Calculated properties

Bi<sub>2</sub>SnMg [#122] / TPSS / formation energy from the elements 0.02 eV per atom
Sc3Pt [Cmcm] / PET-OMat-S (machine-learned potential) / formation energy from the elements -0.68 eV per atom
TaGeAs [#129] / PET-OMat-S (machine-learned potential) / formation energy from the elements -0.35 eV per atom
MgBa<sub>2</sub>TeO<sub>6</sub> [#225] / hybrid DFT (HSE06) / formation energy from the elements -2.33 eV per atom
Mg<sub>3</sub>Cd<sub>4</sub>S<sub>6</sub>Se [#160] / DFT (r2SCAN) / formation energy from the elements -1.13 eV per atom
Co<sub>2</sub>Nb<sub>3</sub>Si [#227] / DFT (r2SCAN) / formation energy from the elements -0.34 eV per atom
Cu<sub>4</sub>O<sub>3</sub> [#141] / LAK (remark: doubtful: it includes the strain energy of another functional's geometry) / formation energy from the elements -0.85 eV per atom
Pd<sub>8</sub>Te [#139] / r²SCAN-L (remark: doubtful: it includes the strain energy of another functional's geometry) / formation energy from the elements -0.11 eV per atom
garnet-type Ga<sub>3</sub>Na<sub>3</sub>Te<sub>2</sub>O<sub>12</sub> / DFT (r2SCAN) / formation energy from the elements -1.75 eV per atom
Al<sub>4</sub>FeMnN<sub>6</sub> [#160] / DFT (r2SCAN) / formation energy from the elements -1.15 eV per atom
C10H8Cl2Cu2N2 [P21/c] / r²SCAN+rVV10 / formation energy from the elements -0.10 eV per atom
Mg<sub>3</sub>SeO<sub>6</sub> [#148] / DFT (r2SCAN) / formation energy from the elements -2.12 eV per atom
BiSrF<sub>5</sub> [#15] / DFT (r2SCAN) / formation energy from the elements -3.30 eV per atom
LuPrSe<sub>3</sub> [#63] / r²SCAN+D3 / formation energy from the elements -2.19 eV per atom
In<sub>7</sub>Cu<sub>4</sub>La<sub>3</sub> [#12] / DFT (r2SCAN) / formation energy from the elements -0.43 eV per atom
Bi<sub>4</sub>Ag<sub>3</sub>MgBa<sub>2</sub> [#115] / r²SCAN+rVV10 / formation energy from the elements -0.55 eV per atom